With vdW-DF, we obtain for CrFe3 (R-3m) (remark: not the ground state; doubtful) a net magnetic moment per formula unit of 3.68 μB.
With DFT-r2SCAN, we obtain for ScAlB₃ (Cmcm, No. 63) a net magnetic moment per formula unit of 0.00 μB.
With r²SCAN+rVV10, we obtain for CsNiCl3-type CsCdBr₃ a net magnetic moment per formula unit of 0.00 μB.
With DFT-HSE06, we obtain for La₃ScO₆ (P2₁/c, No. 14) a net magnetic moment per formula unit of 0.00 μB.
With r²SCAN+rVV10, we obtain for La4AsTe7 (P-4m2) a net magnetic moment per formula unit of 0.00 μB.
Calculations on Co₂VGe (Fm3̄m, No. 225) with DFT-r2SCAN yield a net magnetic moment per formula unit of 3.0 μB.
With r²SCAN+U, we obtain for RaBaNi₂O₆ (P6₃/mmc, No. 194) a net magnetic moment per formula unit of 0.01 μB.
With r²SCAN+rVV10, we obtain for NaInSb₄ (C2, No. 5) a net magnetic moment per formula unit of 0.00 μB.